Calculated properties

IrPS (space group P213), +3.6% [001] uniaxial strain
functional: hybrid DFT (HSE06)
minimum optical phonon frequency ω_min at the Γ point (imaginary modes negative): 136.8 cm-1

ordered Sr0.5Ca0.5 (space group P4/nmm)
functional: DFT (r2SCAN)
Sr local moment: 0.07 Bohr magnetons
Ca local moment: 0.06 Bohr magnetons

ordered AlAs0.2Sb0.8 (space group R3m), under 1.5 GPa
functional: DFT-PBEsol
minimum optical phonon frequency ω_min at the Γ point (imaginary modes negative): 36.49 cm-1

a-Hf0.9Mg0.1O1.38N0.35/SiGe heterojunction
functional: DFT (r2SCAN)
remark: a learned potential made the glass; this method failed its lab check
insulator density: 8.990 g/cm^3
insulator's high-frequency relative permittivity ε_∞: 4.645

ordered Hf0.5Zr0.5O2 (space group Pc), tantalum–lanthanum defect pair (Ta(Hf)–La(Hf)), long-range-ordered alloy
functional: PBE0
remark: some electrons of La_Hf–Ta_Hf(-3) may be the host's own
E_bind for (La(Hf)–Ta(Hf))′′′ formed from La(Hf)′ + Ta(Hf)′′ (> 0 is attractive): 0.05 eV

interface between titanium nitride (001) and gallium nitride (10−10)
functional: r²SCAN+rVV10
vertical distance across the interface: 2.25 Å

AuScSnTe3 (space group P21/m)
functional: hybrid DFT (HSE06)
computed minimum direct band gap: 0.84 eV
bandgap calculated with spin–orbit coupling (SOC): 0.54 eV
computed SOC-corrected minimum direct gap: 0.74 eV

C17H11N3 (space group P-1)
functional: r²SCAN with spin–orbit coupling
valence-band spin-splitting energy: 0.00 meV
valence-band spin-splitting coefficient α: 0.00 eV Å
conduction band spin-splitting energy: 0.00 meV
spin-splitting coefficient α_CB: 0.00 eV Å